Calculated properties

HSE predicts that Li₄Mg₃GeAs₂ (No. 156) has a theoretical band-gap energy of 1.00 eV. r²SCAN+rVV10 gives RbMn₄SbP₂ (No. 99) a mean atomic volume of 21.9 A^3/atom.